When W3MoTe6Se2 [P3m1] is calculated with r2SCAN with spin–orbit coupling (remark: The undoped crystal's own electrons and holes change the coefficient by 10 μV/K or more up to 10¹⁹ per cm³ at 300 K, up to 10¹⁹ at 600 K and up to 10²⁰ at 900 K, and the second set's often at heavier doping and lower temperature too. Those values, of which some even have their sign reversed, hang on the gap, and on giving electrons and holes the same relaxation time. r2SCAN usually makes a gap too narrow. HSE06 gives these bands a gap of 0.30 eV), the undoped Seebeck coefficient (300 K) is -40 μV/K, the undoped Seebeck coefficient (600 K) is -44 μV/K and the undoped Seebeck coefficient (900 K) is -50 μV/K. When chalcopyrite GaAgS₂ is calculated with r2SCAN+rVV10, the highest phonon at Γ with LO-TO splitting is 395 cm⁻¹.